r2SCAN predicts that PdCaO3 (space group Pnma) has an average Bader volume per Ca atom of 10.9 Å3, an average Bader volume per Pd atom of 11.0 Å3 and an average Bader volume per O atom of 11.8 Å3.
r²SCAN+rVV10 gives ordered Mg0.2Hg0.8Se (space group I-4m2) an average Bader volume per Mg atom of 6.9 Å3, an average Bader volume per Hg atom of 27.2 Å3 and an average Bader volume per Se atom of 33.6 Å3.
r²SCAN+rVV10 gives C16H28Cl2N4PdS2 (space group P-1) an average Bader volume per N atom of 10.9 Å3, an average Bader volume per H atom of 6.5 Å3, an average Bader volume per Pd atom of 19.2 Å3, an average Bader volume per C atom of 9.4 Å3, an average Bader volume per S atom of 27.9 Å3 and an average Bader volume per Cl atom of 30.2 Å3.
r²SCAN+U predicts that CrNa4O4 (space group P-1) has an average Bader volume per Na atom of 8.9 Å3, an average Bader volume per Cr atom of 8.7 Å3 and an average Bader volume per O atom of 19.2 Å3.
r²SCAN+rVV10 predicts that C16H28Cl2Pt (space group P-1) has an average Bader volume per Pt atom of 20.2 Å3, an average Bader volume per C atom of 8.3 Å3, an average Bader volume per H atom of 6.3 Å3 and an average Bader volume per Cl atom of 29.4 Å3.
r2SCAN predicts that Fe10Cr2Y (space group Immm) has an average Bader volume per Y atom of 14.2 Å3, an average Bader volume per Cr atom of 12.2 Å3 and an average Bader volume per Fe atom of 13.4 Å3.
r2SCAN predicts that Au2LaSr (space group P4/mmm) has an average Bader volume per Sr atom of 20.4 Å3, an average Bader volume per La atom of 22.1 Å3 and an average Bader volume per Au atom of 33.8 Å3.
r2SCAN predicts that Rh3Co (space group P-6m2) has an average Bader volume per Co atom of 10.7 Å3 and an average Bader volume per Rh atom of 14.0 Å3.
r2SCAN gives SnIn2Pd8 (space group C2/m) an average Bader volume per Pd atom of 16.6 Å3, an average Bader volume per In atom of 15.0 Å3 and an average Bader volume per Sn atom of 15.8 Å3.
r²SCAN+rVV10 gives V2K5S6 (space group C2/c) an average Bader volume per K atom of 22.5 Å3, an average Bader volume per V atom of 10.8 Å3 and an average Bader volume per S atom of 38.5 Å3.
r2SCAN predicts that clathrate-I Na4Si23 has an average Bader volume per Na atom of 10.8 Å3 and an average Bader volume per Si atom of 21.2 Å3.
r²SCAN+rVV10 predicts that Ba3SiO (space group Imma) has an average Bader volume per Ba atom of 28.7 Å3, an average Bader volume per Si atom of 49.6 Å3 and an average Bader volume per O atom of 16.0 Å3.
r²SCAN+rVV10 predicts that Sr2MnAs2 (space group Ibam) has an average Bader volume per Sr atom of 20.6 Å3, an average Bader volume per Mn atom of 14.1 Å3 and an average Bader volume per As atom of 39.6 Å3.
r2SCAN predicts that VMnRh4Ga2 (space group P4/mmm) has an average Bader volume per V atom of 9.2 Å3, an average Bader volume per Mn atom of 10.1 Å3, an average Bader volume per Rh atom of 16.8 Å3 and an average Bader volume per Ga atom of 11.4 Å3.
r2SCAN gives ordered ZnSn0.5Ge0.5N2 (space group Pmn2_1) an average Bader volume per Zn atom of 10.8 Å3, an average Bader volume per Sn atom of 13.5 Å3, an average Bader volume per Ge atom of 8.8 Å3 and an average Bader volume per N atom of 13.7 Å3.
r2SCAN predicts that Ru2BaBP (space group I4mm) has an average Bader volume per Ba atom of 26.2 Å3, an average Bader volume per Ru atom of 17.8 Å3, an average Bader volume per B atom of 12.5 Å3 and an average Bader volume per P atom of 19.9 Å3.
r²SCAN+rVV10 gives Ce3Au3Bi4 (space group I-43d) an average Bader volume per Ce atom of 22.2 Å3, an average Bader volume per Au atom of 25.8 Å3 and an average Bader volume per Bi atom of 31.6 Å3.
r2SCAN gives Ru2TbP2 (space group I4/mmm) an average Bader volume per Tb atom of 15.6 Å3, an average Bader volume per Ru atom of 15.9 Å3 and an average Bader volume per P atom of 15.2 Å3.
r2SCAN predicts that Mn5GeSi2 (space group Amm2) has an average Bader volume per Mn atom of 11.7 Å3, an average Bader volume per Ge atom of 15.9 Å3 and an average Bader volume per Si atom of 15.1 Å3.
r2SCAN gives AlMn4Hf (space group F-43m) an average Bader volume per Hf atom of 14.7 Å3, an average Bader volume per Mn atom of 14.5 Å3 and an average Bader volume per Al atom of 13.5 Å3.
r2SCAN gives Ga4IrCoY2 (space group Amm2) an average Bader volume per Y atom of 15.3 Å3, an average Bader volume per Co atom of 16.5 Å3, an average Bader volume per Ir atom of 24.2 Å3 and an average Bader volume per Ga atom of 17.8 Å3.
r²SCAN+rVV10 predicts that In3TlBr4 (space group Cmmm) has an average Bader volume per Tl atom of 32.6 Å3, an average Bader volume per In atom of 31.5 Å3 and an average Bader volume per Br atom of 38.9 Å3.
r²SCAN+U+rVV10 gives belloite (CuOHCl) an average Bader volume per Cu atom of 9.9 Å3, an average Bader volume per O atom of 12.4 Å3, an average Bader volume per H atom of 2.1 Å3 and an average Bader volume per Cl atom of 25.8 Å3.
r2SCAN gives Pt4Ni3Ta (space group I4/mmm) an average Bader volume per Ta atom of 11.5 Å3, an average Bader volume per Ni atom of 10.5 Å3 and an average Bader volume per Pt atom of 16.9 Å3.
r²SCAN+U predicts that HfCuKF7 (space group Cmcm) has an average Bader volume per K atom of 19.3 Å3, an average Bader volume per Cu atom of 9.4 Å3, an average Bader volume per Hf atom of 9.2 Å3 and an average Bader volume per F atom of 13.5 Å3.
r²SCAN+rVV10 gives C5H3BrOS (space group P2_1/c) an average Bader volume per C atom of 10.1 Å3, an average Bader volume per H atom of 5.9 Å3, an average Bader volume per O atom of 18.7 Å3, an average Bader volume per S atom of 24.0 Å3 and an average Bader volume per Br atom of 33.8 Å3.
r²SCAN+rVV10 gives AlSBr (space group C2/m) an average Bader volume per Al atom of 5.3 Å3, an average Bader volume per S atom of 33.7 Å3 and an average Bader volume per Br atom of 38.7 Å3.
r2SCAN predicts that RhNb2Si2 (space group C2/m) has an average Bader volume per Nb atom of 14.7 Å3, an average Bader volume per Rh atom of 17.8 Å3 and an average Bader volume per Si atom of 14.2 Å3.
r2SCAN gives Y2CSb (space group R-3m) an average Bader volume per Y atom of 15.4 Å3, an average Bader volume per C atom of 21.0 Å3 and an average Bader volume per Sb atom of 36.6 Å3.
r2SCAN predicts that ScHf3Al8 (space group P3m1) has an average Bader volume per Sc atom of 12.0 Å3, an average Bader volume per Hf atom of 17.9 Å3 and an average Bader volume per Al atom of 17.7 Å3.
r2SCAN gives tetragonal yttrium oxyfluoride an average Bader volume per Y atom of 12.3 Å3, an average Bader volume per O atom of 13.9 Å3 and an average Bader volume per F atom of 13.8 Å3.
r2SCAN predicts that Sr2AuF6 (space group Cmce) has an average Bader volume per Sr atom of 16.4 Å3, an average Bader volume per Au atom of 20.2 Å3 and an average Bader volume per F atom of 15.0 Å3.